Simulation summary

Compound, Symmetry, Case, experiment, Method, Remark, Result
orthorhombic InPdZr, Cmcm, -, -, r2SCAN, -, density 8.926 g/cm³; mean distance to the nearest neighbour 2.800 Å; lattice constant a 4.466 Å; lattice constant b 11.48 Å; lattice constant c 4.537 Å; mean distance from the Zr site to its 13 nearest neighbours 3.106 Å
monoclinic AlO9Sr2V2, P21/m, -, -, r²SCAN+U, -, density 3.98 g/cm³; energy above competing phases 75 meV/atom
tetragonal As4ErSbSc4, I4/m, -, -, r2SCAN, -, density 5.74 g/cm³; energy above competing phases 52 meV/atom; states at Fermi level 0.11 per eV per atom
glassy Ge26Sb6Se68 (at.%), -, -, -, a learned potential, -, density 4.115 g/cm³; number density 31.018 atoms/nm³
cubic MgPdPtZn, F-43m, -, -, r2SCAN, elastically unstable, density 11.1 g/cm³
HfTi2Ru3, P4/mmm, -, -, r2SCAN, -, density 10.49 g/cm³; mean distance to the nearest neighbour 2.690 Å; lattice constant a 3.124 Å; lattice constant c 9.367 Å; mean distance from the Hf site to its 14 nearest neighbours 2.923 Å
Nd3TaO7, Cmcm, -, -, HSE06, -, density 7.64 g/cm³; energy above competing phases 10 meV/atom
cubic Li15Pb4, I-43d, -, -, r2SCAN, -, density 4.20 g/cm³; energy above competing phases 2 meV/atom; cohesive energy 2.21 eV/atom; states at Fermi level 0.30 per eV per atom
orthorhombic Pa2Pd2Sn, Cmmm, -, -, r2SCAN, -, density 12.10 g/cm³; energy above competing phases -29 meV/atom; cohesive energy 5.39 eV/atom; states at Fermi level 0.80 per eV per atom
WPt3, Cm, -, -, r2SCAN, -, density 21.00 g/cm³; energy above competing phases 0 meV/atom; cohesive energy 6.54 eV/atom; states at Fermi level 0.49 per eV per atom
tetragonal Mg2O4Sn, P4122, -, Mg2O4Sn (Fd-3m): density 4.74 g/cm³, r2SCAN, -, density 4.76 g/cm³; energy above competing phases -11 meV/atom; cohesive energy 5.09 eV/atom
monoclinic La6NZn2, P21/c, -, -, r2SCAN, -, density 6.11 g/cm³
Rb2Y6ThHf3O18, P21/m, -, -, r²SCAN+rVV10, -, density 6.77 g/cm³; cohesive energy 7.18 eV/atom
Hf2ZrAlC2, P63/mmc, -, -, r2SCAN, -, density 8.91 g/cm³; energy above competing phases 35 meV/atom; cohesive energy 7.08 eV/atom; states at Fermi level 0.23 per eV per atom
WAl4, Cm, -, density 6.04 g/cm³ (X-ray), r2SCAN, -, density 6.13 g/cm³; energy above competing phases 35 meV/atom; cohesive energy 4.63 eV/atom; states at Fermi level 0.33 per eV per atom
glassy Ag22In7Se71 (at.%), -, -, -, r²SCAN+rVV10, a learned potential made the glass, density 5.71 g/cm³
SrY3HfN5, R3m, -, -, r2SCAN, -, density 6.85 g/cm³; energy above competing phases 49 meV/atom; cohesive energy 6.22 eV/atom
tetragonal CoMnSi2Y, P4/nmm, -, -, r2SCAN, -, density 5.54 g/cm³; energy above competing phases -2 meV/atom; cohesive energy 4.98 eV/atom; states at Fermi level 0.27 per eV per atom
orthorhombic CuS3Ta, Pnma, -, -, r²SCAN+rVV10, -, density 5.83 g/cm³; energy above competing phases -47 meV/atom; cohesive energy 5.23 eV/atom
glassy (SiO2)0.822(K2O)0.111(ZrO2)0.067, -, -, -, r²SCAN+rVV10, a learned potential made the glass, density 2.378 g/cm³; Young's modulus 48.1 GPa; mean coordination of the cations 4.69; mean bond length 2.049 Å; formation energy -2.94 eV/atom
monoclinic Mg5P2Si, C2/c, -, -, r2SCAN, -, density 2.03 g/cm³; energy above competing phases 30 meV/atom; cohesive energy 3.06 eV/atom
melt-quenched amorphous Co66B23P11 (at.%), -, -, -, r2SCAN, a learned potential made the glass, density 7.749 g/cm³; mean coordination 11.475; mean bond length 2.359 Å; formation energy -0.085 eV/atom
L12 Rh3Ta, -, uniaxially strained by -1.2% along [001], -, r2SCAN, -, density 14.16 g/cm³; mean distance to the nearest neighbour 2.721 Å; shortest distance from Rh to its first shell of neighbours 2.721 Å; longest distance from Rh to its first shell of neighbours 2.743 Å; mean transverse strain 0.379 %
infinite-layer CaCuO2, -, -, -, r2SCAN, -, density 4.84 g/cm³; energy above competing phases 8 meV/atom; cohesive energy 4.92 eV/atom